First-principles data

Crystal	Symmetry	Case	Functional	Mean IS (vs. SmPd3 source) [mm/s]
Gd7Ti8O26	No. 1	Mössbauer signal from 155Gd nuclei	r²SCAN	0.58